Calculated properties

crystal; space group; method; reflectance (450 nm) [%]; reflectance (550 nm) [%]; reflectance (633 nm) [%]; reflectance (650 nm) [%]
MgRh₃Al₂; P3̄m1, No. 164; r²SCAN; 51; 52; 55; 55
Ag₅AuGa₂; Immm, No. 71; r²SCAN; 69; 71; 75; 75
TiMoGa; I4/mmm, No. 139; r²SCAN; 52; 58; 58; 58
Y2Zn2Se; R-3m; r²SCAN; 34; 38; 49; 51
MgGaSn2; Cmmm; r²SCAN; 80; 83; 84; 85
Ca2Zn2Sn3; Cmcm; r²SCAN; 58; 59; 59; 58
Sc₄Cu₃Ga; R3̄m, No. 166; r²SCAN; 41; 39; 43; 44
YbAu₃; Pmmn, No. 59; r²SCAN; 52; 69; 70; 70
La₈Au₂Al; Imm2, No. 44; r²SCAN; 62; 67; 68; 68
MgIrPdIn; F4̄3m, No. 216; r²SCAN; 49; 57; 58; 59
Sc₂Pd₃Cu₃; Pmmm, No. 47; r²SCAN; 54; 55; 52; 51
RuIr5; Cmmm; r²SCAN; 75; 74; 75; 75
PdAu₆Zn₂; C2/m, No. 12; r²SCAN; 51; 68; 78; 79
Mg2NiAu4; I4/mmm; r²SCAN; 69; 70; 66; 66
SrIrPtGe₂; P4/nmm, No. 129; r²SCAN; 43; 58; 58; 59
V₃Ru₅; Cmmm, No. 65; r²SCAN; 69; 68; 67; 67
Ca₂MgNi₄Sb₃; P4̄m2, No. 115; r²SCAN; 38; 44; 53; 55
SrYMg₂; P4/mmm, No. 123; r²SCAN; 52; 45; 51; 53
MoIr₂Pt; Ama2, No. 40; r²SCAN; 63; 62; 60; 60
CaIr₂Al₉; P6/mmm, No. 191; r²SCAN; 63; 59; 52; 51
Ca₂HfZrAs₄; P2/m, No. 10; r²SCAN; 27; 43; 47; 47
ScNiCu2; I4/mmm; r²SCAN; 53; 53; 54; 54
Sr₂Zn₄AlGe₃; P4̄m2, No. 115; r²SCAN; 56; 48; 48; 48
V₂NiGe; P4/mmm, No. 123; r²SCAN; 50; 53; 58; 58
NaCaNi; P3̄m1, No. 164; r²SCAN; 45; 48; 55; 59
SnBi₃; Pmm2, No. 25; r2SCAN+rVV10; 83; 83; 83; 82
Ti₈C₄O₃N; R3̄m, No. 166; r²SCAN; 29; 40; 57; 60
LaAu5Al2; Immm; r²SCAN; 54; 65; 71; 72
MnNiIr₂; I4/mmm, No. 139; r²SCAN; 66; 66; 70; 71
Ti₄InC₂Se; P6̄m2, No. 187; r²SCAN; 42; 49; 51; 50
Ca₂MgAu₃; P3̄m1, No. 164; r²SCAN; 67; 71; 74; 75
La2AuSn8; P4/mmm; r²SCAN; 65; 72; 76; 76